Calculated properties

compound & space group & method & remark & result \\
\hline
SiTe2 & P2_1/c & r2SCAN+SOC & The undoped crystal's own electrons and holes change the coefficient by 10 μV/K or more up to 10¹⁸ per cm³ at 900 K, and the second set's often at heavier doping and lower temperature too. Those values hang on the gap, and on giving electrons and holes the same relaxation time. r2SCAN usually makes a gap too narrow. HSE06 gives these bands a gap of 1.17 eV & undoped Seebeck coefficient with scattering by density of states (600 K) -32 μV/K; undoped Seebeck coefficient with scattering by density of states (900 K) -149 μV/K \\
Zr2Ru3Sb2 & R3m & r2SCAN+SOC & The undoped crystal's own electrons and holes change the coefficient by 10 μV/K or more up to 10¹⁸ per cm³ at 600 K and up to 10¹⁹ at 900 K, and the second set's often at heavier doping and lower temperature too. Those values hang on the gap, and on giving electrons and holes the same relaxation time. HSE06 gives these bands a gap of 1.15 eV & undoped Seebeck coefficient with scattering by density of states (600 K) 584 μV/K; undoped Seebeck coefficient with scattering by density of states (900 K) 389 μV/K \\
Bi3InO7 & C222_1 & HSE06+SOC & - & undoped Seebeck coefficient with scattering by density of states (300 K) -340 μV/K; undoped Seebeck coefficient with scattering by density of states (600 K) -113 μV/K; undoped Seebeck coefficient with scattering by density of states (900 K) 5 μV/K \\
Sr6Se5 & C2/m & HSE06+SOC & - & undoped Seebeck coefficient with scattering by density of states (600 K) -610 μV/K; undoped Seebeck coefficient with scattering by density of states (900 K) -409 μV/K \\
Ba2Mg2Sb3 & C2/m & r2SCAN+SOC & The undoped crystal's own electrons and holes change the coefficient by 10 μV/K or more up to 10¹⁸ per cm³ at 600 K and up to 10¹⁹ at 900 K, and the second set's often at heavier doping and lower temperature too. Those values hang on the gap, and on giving electrons and holes the same relaxation time. r2SCAN usually makes a gap too narrow. HSE06 gives these bands a gap of 0.68 eV & undoped Seebeck coefficient with scattering by density of states (300 K) -50 μV/K; undoped Seebeck coefficient with scattering by density of states (600 K) 59 μV/K; undoped Seebeck coefficient with scattering by density of states (900 K) 87 μV/K \\
ZnP2 & Pna2_1 & r2SCAN+SOC & - & undoped Seebeck coefficient with scattering by density of states (900 K) -463 μV/K \\